First-principles data

We ran r2SCAN meta-GGA on ZnMg3Se4 (P-43m, #215) (remark: signs depend on the cell's orientation) and found that its NLO coefficient d14 is 5.52 pm/V. When GaAgSeS (Cc, #9) is calculated with r2SCAN meta-GGA (remark: signs depend on the cell's orientation), the NLO coefficient d31 is -27.6 pm/V, the NLO coefficient d32 is 25.1 pm/V, the NLO coefficient d13 is -8.72 pm/V, the NLO coefficient d12 is -2.81 pm/V, the NLO coefficient d11 is 2.60 pm/V and the NLO coefficient d33 is -0.66 pm/V.